First-principles data

r2SCAN+rVV10 run on PbB₂SnO₆ in R3̄ finished: electron band mass = 0.51 m₀
DFT (PBEsol) run on Y₆Ru₄AgAu in I4/mmm finished: incompressibility = 107 GPa
r2SCAN meta-GGA run on MgCdY6Al4 in P4/mmm finished: incompressibility = 60 GPa
r2SCAN+rVV10 run on F-43m ScPdSb(100) on Fd-3m Si(100), fit 2 finished: minimum interfacial distance = 2.36 Å, interface dipole potential step ΔV = -1.02 eV